DFT results

| Formula | Symmetry | Theory | Remark | Result |
|---|---|---|---|---|
| Pb2Ni2F15 | P1 | r2SCAN | - | site magnetic moment (max.) 0.87 μ_B; magnetization 0.00 T |
| KCr3O8 | C2/m, no. 12 | PBE | - | site magnetic moment (max.) 2.04 μ_B; magnetization 0.00 T; FM stabilisation energy against the most favourable competing order -32 meV per magnetic atom |
| EuMn2P2 | P-3m1, no. 164 | r2SCAN | the magnetic order is undecided | site magnetic moment (max.) 6.69 μ_B; magnetization 0.00 T; absolute spin polarisation at the Fermi level 0.0 %; FM stabilisation energy against the most favourable competing order -236 meV per magnetic atom |
| Gd3Mg4Ag8 | Fm-3m, no. 225 | r2SCAN | - | site magnetic moment (max.) 7.29 μ_B; magnetization 0.28 T; absolute spin polarisation at the Fermi level 4 %; FM stabilisation energy against the most favourable competing order -35 meV per magnetic atom |
| KNiRuF7 | Imma, no. 74 | r2SCAN | the magnetic order is undecided | site magnetic moment (max.) 1.69 μ_B; magnetization 0.00 T; FM stabilisation energy against the most favourable competing order -3 meV per magnetic atom |
| AgTaF9 | P1, no. 1 | r2SCAN | the magnetic order is undecided | site magnetic moment (max.) 0.53 μ_B; magnetization 0.07 T; FM stabilisation energy against the most favourable competing order 0.0 meV per magnetic atom |
| Mn5FeGa2 | P-4m2, no. 115 | r2SCAN+rVV10 | - | site magnetic moment (max.) 3.61 μ_B; magnetization 0.33 T; absolute spin polarisation at the Fermi level 61 %; FM stabilisation energy against the most favourable competing order -108.8 meV per magnetic atom |
| MnMoO4 | F-43m, no. 216 | r2SCAN | - | site magnetic moment (max.) 3.90 μ_B; magnetization 0.00 T; FM stabilisation energy against the most favourable competing order -22 meV per magnetic atom |